Within DFT-r2SCAN, the Mössbauer signal from 193Ir nuclei in tetragonal NbWIr2 (P4/mmm, #123) is found to have an isomer shift (IS) at the Ir site relative to Ir metal of 0.93 mm/s.

Within HSE06 + spin-orbit coupling, free carriers (electrons) in hexagonal ZnO (P63mc, #186) is found to have an absolute Seebeck coefficient S(T = 300 K) at doping level N = 1e+18 cm⁻³ of -314 uV/K, an absolute Seebeck coefficient S(T = 300 K) at doping level N = 1e+19 cm⁻³ of -136 uV/K and an absolute Seebeck coefficient S(T = 300 K) at doping level N = 1e+20 cm⁻³ of -42 uV/K.

Within r2SCAN+rVV10, trigonal CaLa2Se3 (P-3m1, #164) is found to have a compression modulus of 66 GPa.

Cs6Br3ClF2 (C2/m) was studied in r2SCAN+rVV10, where its hole mass along the b-axis equals 5.7 m_0, its effective mass of holes in the a direction equals 7.9 m_0 and its m_h* (⊥ ab plane) equals 24 m_0.

V2GeC MAX phase was studied in AM05, where its second-order elastic constant C33 equals 309 GPa, its second-order elastic constant C44 equals 161 GPa and its second-order elastic constant C66 equals 94.9 GPa.

monoclinic Ba2V2Te2O11 (P21/m, #11) was studied in DFT-r2SCAN, where its B/G equals 1.95, its longitudinal elastic wave velocity (v_l) equals 3.99 km/s, its shear wave velocity equals 2.20 km/s, its average sound speed v_avg equals 2.46 km/s, its T_D equals 288 K and its lower limit of lattice thermal conductivity equals 0.73 W/(m K).

Y3ScO6 (R-3) (-1% uniaxial strain along [11-20]) was studied in DFT-PBEsol, where its ε(0) equals 14.

Within r2SCAN+rVV10, monoclinic Nd4S3Br6 (C2/c, #15) is found to have a stiffness coefficient c44 of 31.6 GPa, a stiffness coefficient c55 of 25.6 GPa, a stiffness coefficient c66 of 7.3 GPa, a stiffness coefficient c15 of 0.4 GPa, a stiffness coefficient c25 of 3.2 GPa and a stiffness coefficient c35 of -2.2 GPa.

Within DFT-r2SCAN, monoclinic Ca8IrPt2 (Cm, #8) is found to have a worst-axis ρ_0λ of 54.4 ×10⁻¹⁶ Ω m².

olivine-type CaYGaO4 (Pnma) was studied in DFT-r2SCAN, where its Frohlich constant for electrons equals 1.90, its electron polaron binding energy equals 135 meV, its electron polaron mass equals 0.65 m_0 and its effective LO phonon energy ħω_LO equals 69 meV.

Within DFT-r2SCAN, Pd3Bi2Sb2 (C2/m) is found to have an occupation n_5s per Sb atom of 1.7, a Sb 5s-band center vs. E_F (occupied states) of -9.44 eV, an occupation n_5p per Sb atom of 3.2 and a Sb 5p-band center vs. E_F (occupied states) of -3.34 eV.

Within DFT-PBEsol, triclinic CaSnCd2O4 (P1, #1) is found to have a cell volume per atom of 17 Å^3/atom.

Within DFT-HSE06, Zn_{S} in 4H-ZnS (P63mc, #186) (at (0, 0, 0.19), Wyckoff 2a) (remark: further charges may be stable) is found to have a (+/2+) thermodynamic transition level above the valence band edge of 1.90 eV, a (+/2+) thermodynamic transition level below the conduction band edge of 1.50 eV, a (0/+) thermodynamic transition level above the valence band edge of 2.10 eV, a (0/+) thermodynamic transition level below the conduction band edge of 1.30 eV, a (-/0) thermodynamic transition level above the valence band edge of 2.90 eV and a (-/0) thermodynamic transition level below the conduction band edge of 0.50 eV.

monoclinic Ba2Ga4Te3Se5 (Pm, #6) was studied in HISS, where its calculated band-gap energy equals 2.4 eV.

hexagonal TiRhSi (P-62m, #189) was studied in DFT-r2SCAN, where its G equals 98.8 GPa, its tensile modulus equals 255 GPa, its ν equals 0.29, its ρ_calc equals 6.92 g/cc, its bulk modulus under hydrostatic loading equals 205 GPa and its elastic anisotropy (universal index) equals 0.11.

monoclinic Sc6ZnGa3 (P21/m, #11) was studied in DFT-r2SCAN, where its orbital-resolved DOS at E_F for Sc 3d (eV⁻¹ per Sc atom) equals 0.91, its orbital-resolved DOS at E_F for Zn 3d (eV⁻¹ per Zn atom) equals 0.024, its orbital-resolved DOS at E_F for Ga 4s (eV⁻¹ per Ga atom) equals 0.013 and its orbital-resolved DOS at E_F for Ga 4p (eV⁻¹ per Ga atom) equals 0.24.